{"formula": "Cs2HgWCl6", "sg": "R-3m", "xc": "r2SCAN+U+rVV10", "volume of the conventional unit cell (hexagonal axes, Z = 3) [Å³]": 1081, "volume per atom [Å³]": 36.03}
{"formula": "ScSn2NbO6", "sg": "Amm2", "xc": "DFT-PBEsol", "volume of the conventional unit cell (Z = 2) [Å³]": 274.3, "volume per atom [Å³]": 13.72}